Calculated properties

[r2SCAN] HgPd2F6 in R3: conventional cell volume (hexagonal axes, Z = 3) = 422.6 Å³